First-principles data

| Formula | Space group | Case | Theory | Remark | Result |
|---|---|---|---|---|---|
| U3O8(OH)2 | P-1 | - | DFT (r2SCAN) | - | average vibrational frequency of the uranium atoms 154 cm-1; average vibrational frequency of the oxygen atoms 389 cm-1; average vibrational frequency of the hydrogen atoms 1574 cm-1 |
| ZnBe3Te4 | P-43m, No. 215 | (100) facet | r2SCAN+rVV10 | - | surface energy σ 0.76 J m-2 |
| V7Si | I4/mmm, No. 139 | - | DFT (r2SCAN) | - | V 3d contribution to N(E_F) in states per eV per V atom 1.32 |
| Zn4SSeTe2 | Cm | - | DFT (LDA) | - | volume per atom 23.2 A^3/atom |
| SrCa5S6 | C2/m, No. 12 | Li incorporated on the Sr sublattice (LiSr) | r2SCAN with HSE06 band edges | - | PL FWHM (300 K, electron capture, initial charge 0) 0.41 eV |
| YSc3Pt4 | P4/mmm, No. 123 | - | DFT (r2SCAN) | metallic, and in good metals electrons carry most of the heat | Pugh's ratio B/G 3.79; speed of sound (longitudinal) 4.14 km/s; transverse speed of sound 1.83 km/s; average speed of sound 2.06 km/s; T_D 232 K; minimum lattice thermal conductivity κ_min 0.62 W/(m K) |
| CuV2S4 | F-43m, No. 216 | - | DFT (r2SCAN) | - | C11 145 GPa; C12 80.5 GPa; C44 50.3 GPa |
| LaMgBi3 | Pbcm | - | r2SCAN+rVV10 | - | (ρλ)_max (worst transport axis) 77.6 ×10⁻¹⁶ Ω m² |
| diamond cubic Si | Fd-3m, No. 227 | P–C defect pair (PSi–CSi) | hybrid DFT (HSE06) | shallow levels aren't counted | q_max (most positive stable charge) 1 e; q_min (most negative stable charge) -1 e |
| ZrAg4Zn5 | P4/mmm, No. 123 | - | DFT (r2SCAN) | - | Zr 4d contribution to N(E_F) in states per eV per Zr atom 1.29; Ag 4d contribution to N(E_F) in states per eV per Ag atom 0.037; Zn 3d contribution to N(E_F) in states per eV per Zn atom 0.008 |
| YMoN3 | P21/m | (110) surface, 6.0 Å film | DFT-PBEsol | - | E_vac − E_CBM 3.96 eV |
| cubic CoSi(100) on a tetragonal InGaAs2(100) [zincblende (110)] substrate | - | - | r2SCAN+rVV10 | this method failed a lab check: work of separation | ideal work of separation (W_sep) 1.44 J m-2 |
| La2WO6 | Pmn21, No. 31 | - | hybrid DFT (HSE06) | - | theoretical electronic band gap 4.36 eV |
| HfPd9Ag2 | P4/mmm, No. 123 | - | DFT (r2SCAN) | - | electric field gradient V_zz at Hf -2.69 ×10²¹ V/m²; EFG asymmetry parameter η at the Hf site 0.00; abs(C_Q) for Hf 220 MHz; highest-frequency Hf NQR line 47.0 MHz; electric field gradient V_zz at Ag 0.62 ×10²¹ V/m²; EFG asymmetry parameter η at the Ag site 0.00 |
| low-temperature monoclinic BaBiO3 | P21/c, No. 14 | N incorporated on the O sublattice (NO), site 4e at 0.19 0.25 0.46, in the growth that favours it most | r2SCAN with HSE06 band edges | further charges may be stable | E_form (E_F at midgap) 4.29 eV |
| Zr2NiAl8 | P4/mmm, No. 123 | - | DFT (r2SCAN) | - | real relative permittivity (n² − k²) at 633 nm 3.1; dielectric loss factor ε″ at 633 nm wavelength 17 |
| C | - | Co migration by the interstitial mechanism, diamond-cubic, charge 0, unpaired electrons: 1 | RPA+ on r2SCAN's orbitals | - | E_m (3D) 0.36 eV |
| Ba3Zn2 | P4/mmm, No. 123 | - | DFT (r2SCAN) | - | (ρλ)_max (worst transport axis) 60.7 ×10⁻¹⁶ Ω m²; degree of spin polarization of the current -4 % |
| La2Zn2InGa | P3m1, No. 156 | - | DFT (r2SCAN) | - | real relative permittivity (n² − k²) at 633 nm 0.52; dielectric loss factor ε″ at 633 nm wavelength 21 |
| Ba3SrMg2Te2O12 | R3m | - | DFT (r2SCAN) | - | energy above the convex hull 5 meV/atom; cohesive energy 5.02 eV per atom; mass per unit volume 6.25 g/cm3; ΔE_f with SOC -2.515 eV per atom |
| Ca3Y2GeS4 | Cm, No. 8 | - | DFT (r2SCAN) | - | enthalpy of formation -2.10 eV per atom |
| B1 TbSb | - | (110) facet, top layer TbSb, then TbSb | r2SCAN+rVV10 | - | outward shift δz of outer Tb atoms with respect to mid-slab -0.21 Å; outward shift δz of outer Sb atoms with respect to mid-slab 0.17 Å |
| Rb2NaRhBr6 | P-3m1 | neutral F interstitial, 30-atom cell, from the pure elements | hybrid DFT (HSE06) | doubtful: it includes the strain energy of another functional's geometry | E_f -0.32 eV |
| Sr2FeScO5 | Cmc21, No. 36 | at 600 K | r2SCAN+U | - | lattice thermal conductivity 2.3 W/(m K); isotopically pure κ_ph 2.3 W/(m K); κ_ph with boundary scattering for 100 nm grains 2.1 W/(m K); phononic thermal diffusivity 0.80 mm²/s; C_V/V 2.93 MJ/(m³ K); heat-capacity-weighted mean anharmonic linewidth relative to frequency (%) 5.6 |
| titanite-type CaGe2O5 | C2/c | Ca vacancy, in the growth that favours it most | r2SCAN with HSE06 band edges | - | E_form (E_F at midgap) 2.20 eV |
| Ni15PtZn4 | P4/mmm, No. 123 | - | r2SCAN + SOC | - | total spin magnetisation (μ₀M_spin) 0.42 T |
| Ni3Cu | Pm-3m | (110) surface | DFT (r2SCAN) | - | surface energy σ 2.33 J m-2 |
| HfSnSe4 | P4122 | - | DFT (r2SCAN) | - | enthalpy of formation -0.94 eV per atom |
| InCrVF6 | P312, No. 149 | - | r2SCAN+U and HSE06 | - | C11 77.6 GPa; C12 45.7 GPa; C13 26.4 GPa; C33 41.1 GPa; C44 10.2 GPa; C15 3.1 GPa |
| ScPd2Ag | P4/mmm | - | DFT (r2SCAN) | - | Sc 3d contribution to N(E_F) in states per eV per Sc atom 0.16; Pd 4d contribution to N(E_F) in states per eV per Pd atom 0.051; Ag 4d contribution to N(E_F) in states per eV per Ag atom 0.031 |
| C26H32N2O13 | C2 | - | hybrid DFT (HSE06) | - | theoretical electronic band gap 4.57 eV |
| Na2LiI3 | Immm, No. 71 | - | r2SCAN+rVV10 | - | enthalpy of formation -1.43 eV per atom |